At the DD-r2SCANH level, KFrI₂ (space group R3̄m, #166) (-3% biaxial strain in the (0001) plane) shows a calculated E_gap of 6.10 eV.